With HSE06, we obtain for Sc2CuIn3 [P3m1, trigonal] a cell volume V (Z = 1) of 128.8 Å³ and a volume per atom of 21.47 Å³.

With SevenNet-0 (machine-learned potential), we obtain for LaY4LuO9 [Cm] a cell volume V (Z = 2) of 430.5 Å³.

With PBEsol, we obtain for Li2Ag [P6/mmm, hexagonal] a unit-cell volume of 46.85 Å³, a number of formula units Z of 1 and a volume per atom of 15.62 Å³.

With PET-OMat-S (machine-learned potential), we obtain for ZrTa3C4 [Pmmm] a unit cell volume (Z = 1) of 92.93 Å³.

With PET-OMat-S (machine-learned potential), we obtain for TaPdCuIn [F-43m, cubic] a volume of the conventional unit cell of 263.9 Å³ and a number of formula units Z of 4.

Calculations on Cd4S3Se [P3m1] with MACE-MPA-0 (machine-learned potential) yield a unit-cell volume (16 atoms) of 435.9 Å³.

With PBEsol, we obtain for ScPd2Ga [P63/mmc] a unit cell volume of 133.1 Å³ and a number of formula units Z of 2.

With PBEsol, we obtain for IrCoGeSi [P2_1, monoclinic] a cell volume V (Z = 2) of 101.7 Å³.

With r2SCAN, we obtain for MgSc2ZrO [P4/mmm, tetragonal] a cell volume of 90.04 Å³ and a number of formula units Z of 1.

Calculations on FeCo2 [I4/mmm] with r2SCAN yield a unit cell volume of 66.76 Å³, a number of atoms in the cell of 6 and a volume per atom of 11.13 Å³.

With LDA, we obtain for Ti3Nb2Sn3 [P63/mcm] a volume of the conventional unit cell of 300.3 Å³ and a number of atoms in the cell of 16.

With r2SCAN, we obtain for Ga3Al3P2Sb4 [P3m1, trigonal] a conventional cell volume (12 atoms) of 313.2 Å³.

Calculations on CuHg2BSe4 [C2] with r2SCAN yield a conventional cell volume (16 atoms) of 360.0 Å³.

Calculations on Nb5Co4Ge [C2/m, monoclinic] with r2SCAN yield a cell volume of 1166 Å³ and a number of atoms in the cell of 80.

Calculations on NaEuBO3 [C2/c] with r2SCAN yield a unit cell volume of 291.1 Å³ and a number of atoms in the cell of 24.

With PBE+U, we obtain for CdZn3Cr4O12 [Im-3, cubic] a volume of the conventional unit cell of 408.8 Å³, a number of formula units Z of 2 and a volume per atom of 10.22 Å³.